Computed values

crystal, symmetry, system, theory, result
AsSeCl, P3m1, -, LDA, harmonic average of the effective mass of holes over crystal directions 0.762 m₀
AlNb4Te4Se4, F-43m, "(111) surface, Nb termination above 3 Se and, on the other side, Al termination above Se", r2SCAN+rVV10, average surface energy 0.67 J m-2; mean direction-averaged surface stress (tensile positive) 0.1 N/m